Crystal, Space group, Case, Functional, Result
monoclinic Ag₃Cu₂Pd₄, C2/m, -, r²SCAN, d_NN(Pd–Cu) 2.72 Å; d_NN(Pd–Ag) 2.73 Å
Ga2SiTe, I-42d, "temperature: 600, bands: hse06, carriers: holes, doping: 19", phonons at Γ and the response to a field (r2SCAN+rVV10), static dielectric constant ε_s (AMSET input) 14.5; effective POP energy 24 meV